DFT results

[r2SCAN + SOC] Ba6Mg7F26 (Immm): valence-band spin splitting = 0.00 meV, VB spin-splitting coefficient α = 0.00 eV Å, spin-splitting energy ΔE (CB) = 0.00 meV, linear spin-splitting coefficient of the conduction band = 0.00 eV Å